r²SCAN+rVV10 predicts that amorphous Ge30Te43Se27 (remark: a learned potential made the glass) has a dens. of 4.97 g/cm^3.
DFT-r2SCAN gives Cu3SiO5 [I-42m] a mass per unit volume of 4.71 g/cm^3, an energy relative to competing phases of 40 meV atom⁻¹ and a cohesive energy per atom of 4.88 eV/atom.
DFT-r2SCAN gives cubic GaBiO3 a mass per unit volume of 9.48 g/cm^3, an energy relative to competing phases of 218 meV atom⁻¹ and a cohesive energy per atom of 4.21 eV/atom.
DFT-r2SCAN gives Ni4ScSi3 [Amm2] a mass per unit volume of 6.02 g/cm^3, an energy relative to competing phases of 37 meV atom⁻¹, a cohesive energy per atom of 5.26 eV/atom and an electronic density of states at the Fermi level N(E_F) of 0.46 per eV per atom.
DFT-PBEsol gives Sc3Zr3FeInBi [P-6] a mass per unit volume of 6.82 g/cm^3, an energy relative to competing phases of 27 meV atom⁻¹ and an electronic density of states at the Fermi level N(E_F) of 1.21 per eV per atom.
DFT-r2SCAN gives amorphous Co72Fe18B10 (remark: a learned potential made the glass) a dens. of 8.39 g/cm^3.
r²SCAN+U+rVV10 predicts that Rb2CoCl4 [Pnma] has a mass per unit volume of 3.01 g/cm^3.
DFT-r2SCAN predicts that Sr3Nb2CS4 [P2/c] has a mass per unit volume of 4.29 g/cm^3, an energy relative to competing phases of 72 meV atom⁻¹, a cohesive energy per atom of 5.56 eV/atom and an electronic density of states at the Fermi level N(E_F) of 0.16 per eV per atom.